Calculated properties

According to r²SCAN, ZnPtAsO₆ (space group No. 163) has an arsenic 4p occupation number per atom of 1.1, a centroid of the occupied As 4p PDOS (EF = 0) of -6.20 eV, an oxygen 2p occupation number per atom of 4.9 and a centroid of the occupied O 2p PDOS (EF = 0) of -3.64 eV.

At the r²SCAN+rVV10 level, NbHSeS (space group No. 160) shows a niobium 4d occupation number per atom of 4.0, a hydrogen 1s occupation number per atom of 1.0, a DOS-weighted average of E − E_VBM over occupied H 1s states of -6.04 eV, a selenium 4p occupation number per atom of 4.2, a DOS-weighted average of E − E_VBM over occupied Se 4p states of -2.49 eV and a sulfur 3p occupation number per atom of 4.4.

According to r²SCAN, Ti₄W₂C₃As₃ (space group No. 15) has a titanium 3d occupation number per atom of 2.9, a centroid of the occupied Ti 3d PDOS (EF = 0) of -3.00 eV, a tungsten 5d occupation number per atom of 4.9, a centroid of the occupied W 5d PDOS (EF = 0) of -3.90 eV, a carbon 2p occupation number per atom of 3.3 and a centroid of the occupied C 2p PDOS (EF = 0) of -4.50 eV.

At the r²SCAN level, AgGe₂O₂(AsO₄) (space group No. 15) shows a silver 4d occupation number per atom of 9.9, a DOS-weighted average of E − E_VBM over occupied Ag 4d states of -1.43 eV, a germanium 4s occupation number per atom of 0.5, a DOS-weighted average of E − E_VBM over occupied Ge 4s states of -8.93 eV, a germanium 4p occupation number per atom of 1.0 and a DOS-weighted average of E − E_VBM over occupied Ge 4p states of -5.66 eV.